DFT results

optB88-vdW run on OsO4 [#15] finished: unit cell volume (20 atoms) = 315.2 Å³, volume per atom = 15.76 Å³
DFT-r2SCAN run on K3LiPb3O8 [R-3m] finished: unit cell volume (hexagonal axes) = 704.2 Å³, number of atoms in the cell = 45
DFT-PBE run on CaZn2Si2 [#44] finished: unit cell volume = 184.5 Å³, number of atoms in the cell = 10
DFT-PBEsol run on Ru2Co11NiZn2 [I4/mmm] finished: unit cell volume = 350.7 Å³, number of atoms in the cell = 32
BLYP run on AlB2-type HfB2 finished: unit cell volume (Z = 1) = 30.95 Å³
DFT-r2SCAN run on ZrAuAg [#107] finished: unit cell volume (6 atoms) = 112.6 Å³
DFT-PBEsol run on Sr4CuAg3Zn2 [Cm] finished: unit cell volume = 509.9 Å³, number of atoms in the cell = 20
PET-OMat-S (machine-learned potential) run on Mg2Pt9Pd [#123] finished: unit cell volume (12 atoms) = 185.9 Å³
DFT-r2SCAN run on Mn3GaN [#221] finished: unit cell volume (Z = 1) = 63.70 Å³, volume per atom = 12.74 Å³
DFT-PBE run on AlCu [#227] finished: unit cell volume = 441.1 Å³, number of formula units Z = 16
DFT-r2SCAN run on SrSn2As2 [#12] finished: unit cell volume (Z = 2) = 280.2 Å³
DFT-r2SCAN run on Ti3W [#225] finished: unit cell volume = 264.3 Å³, number of formula units Z = 4